According to r2SCAN with the coupling to phonons, MoB (I41/amd) has a γ (r2SCAN) of 2.03 mJ/(mol K²). When MoB (phase not stated) is measured, the Sommerfeld coefficient is 2.32 mJ/(mol K²).